orthorhombic ZnY2As (Amm2, orthorhombic) by r²SCAN => density of states at the Fermi energy 0.46 per eV per atom
La4CuNiO8 (C2/m) by r2SCAN+U => maximum spin moment within an atomic sphere 1.58 Bohr magnetons
ZrTiZnGa (I-4m2) by GGA-PBEsol => resistivity ρ at 300 K 34.6 μΩ-cm
rhombohedral Pb8InRb5 (R-3m, rhombohedral), CB electrons by r2SCAN + SOC (remark: The undoped crystal's own electrons and holes change the coefficient by 10 μV/K or more up to 10¹⁹ per cm³ at 600 K and up to 10²⁰ at 900 K, and the second set's often at heavier doping and lower temperature too. Those values hang on the gap, and on giving electrons and holes the same relaxation time. r2SCAN usually makes a gap too narrow. HSE06 gives these bands a gap of 0.50 eV) => thermopower S with 1e+19 carriers/cm³ at 900 K -58 μV K⁻¹, thermopower S with 1e+20 carriers/cm³ at 900 K -236 μV K⁻¹, thermopower S with 1e+21 carriers/cm³ at 900 K -92 μV K⁻¹
LaGaO3/LaScO3 heterostructure (substrate: BaTiO3(001)) by a dielectric-dependent hybrid + SOC => valence band step from the second layer to the first layer 0.003 eV, calculated E_g(first layer) 5.449 eV, calculated E_g(second layer) 6.198 eV
NiIr4ZnGa2 (P4/mmm) by r²SCAN => interband ε_2 averaged over 800–2500 nm 26
alpha-copper molybdate (P-1, triclinic) by r2SCAN+U (remark: the magnetic order is undecided) => maximum local moment m_max 0.75 Bohr magnetons, magnetization 0.04 T, E(lowest non-FM order) − E(FM) -1 meV per magnetic atom
breyite (calcium metasilicate) (P-1, triclinic), interstitial oxygen (O(i)) by DD-RSH-CAM => zero-phonon line for hole capture in charge state -1 4.54 eV, Franck–Condon shift for hole capture at charge -1 4.56 eV
diamond cubic Si (Fd-3m), Pt on Si's site next to interstitial Na by HSE => pair binding energy for Pt(Si)⁺ + Na(i)⁺ -> (Pt(Si)-Na(i))²⁺ (isolated defects minus complex) -0.11 eV, pair binding energy for Pt(Si)⁰ + Na(i)⁺ -> (Pt(Si)-Na(i))⁺ (isolated defects minus complex) 0.23 eV, pair binding energy for Pt(Si)⁻ + Na(i)⁺ -> (Pt(Si)-Na(i))⁰ (isolated defects minus complex) 0.55 eV, pair binding energy for Pt(Si)⁻ + Na(i)⁺ + e⁻ -> (Pt(Si)-Na(i))⁻ (isolated defects minus complex) 0.84 eV
orthorhombic MgBa3Si2 (Ibam, orthorhombic), at 300 K by r²SCAN => percentage ratio of third-order to harmonic forces under classical thermal sampling 21, four-phonon percentage of the total scattering rate of heat-carrying phonons 9, coherences' conductivity κ_C as a percentage of total lattice thermal conductivity 7
K2Pb(OH)6 (R-3), (0001) surface, ending in 3 H over 3 O, from the bulk band edges by r²SCAN => surface electron affinity 2.83 eV
cubic neon (Im-3m, cubic), +3% biaxial strain in the (001) plane, other dimensions held by rVV10 => avg. in-plane stress (+ = tension) 0.328 GPa
Ti4Pt4SnSi3 (P-43m) by GGA-PBEsol => electron band mass 0.58 m_e
PrMn2Ge2 (I4/mmm) by r²SCAN => principal EFG component V_zz at the Mn site -0.13 ×10²¹ V/m², asymmetry parameter η of the Mn EFG tensor 0.96, modulus of the manganese nuclear quadrupole coupling e²Qq/h 1.03 MHz, frequency of the uppermost Mn NQR line 0.273 MHz, principal EFG component V_zz at the Ge site 10.8 ×10²¹ V/m², asymmetry parameter η of the Ge EFG tensor 0.00
orthorhombic Sn3Hf2Sc3 (Pnma, orthorhombic) by r²SCAN => crystal density 7.63 g cm⁻³, energy relative to competing phases 58 meV/atom, cohesion energy 4.89 eV per atom, DOS at the Fermi level 0.64 per eV per atom
Mn2CoIn (Imm2) by GGA-PBEsol => resistivity ρ_a at T = 300 K 110 μΩ-cm, ρ (I ∥ b) at 300 K 55 μΩ-cm, resistivity ρ_c at T = 300 K 310 μΩ-cm
tetragonal U2RaK2O7 (I4/mmm, tetragonal) by r2SCAN+U => ΔH_f -3.14 eV per atom
monoclinic GaSi3C3N (Pm, monoclinic) by r²SCAN => magnetic moment per atom 0.00 μ_B/atom
trigonal Hf2UBa3O9 (P-3m1, trigonal) by r2SCAN+U => E_hull 20 meV/atom, crystal density 8.17 g cm⁻³
tetragonal Zn2BeSiAs2Se2 (P-4m2, tetragonal), temperature: 300 by Boltzmann equation in PET-MAD, on a structure that the potential relaxed and DFT didn't => average phonon thermal conductivity at 300 K from Boltzmann transport with an ML potential 22.03 W/m-K, lattice thermal conductivity along the most conductive direction at 300 K from the Boltzmann transport equation with a machine-learned potential 24.60 W/m-K, phonon thermal conductivity κ_ph in the direction where it is lowest, from the Boltzmann equation with an ML potential at 300 K 16.88 W/m-K, ratio of largest to smallest principal lattice thermal conductivity at 300 K from the phonon Boltzmann equation with a machine-learnt potential 1.46, average lattice thermal conductivity without isotope scattering at 300 K from the Boltzmann transport equation with a machine-learned interatomic potential 23.55 W/m-K, average phonon linewidth-to-frequency ratio at 300 K from the Boltzmann transport equation with a machine-learned interatomic potential 0.58 %
orthorhombic La2SiO4Te (Pbcm, orthorhombic), at 600 K by r²SCAN => percentage ratio of third-order to harmonic forces under classical thermal sampling 21, four-phonon percentage of the total scattering rate of heat-carrying phonons 14, coherences' conductivity κ_C as a percentage of total lattice thermal conductivity 23
Cu2Sc2O5 (Pna21) by r²SCAN => incompressibility 156 GPa
orthorhombic tungsten monoboride, W 4f7/2 level by HSE => BE relative to E_F 31.71 eV
orthorhombic CoNbSi (Pnma, orthorhombic) by HSE => calculated band gap 0.00 eV